Q: What does SevenNet-0 (machine-learned potential) give for Hf3SnO8 (Cmmm, #65)?
A: The cell volume V (24 atoms) is 266.2 Å³.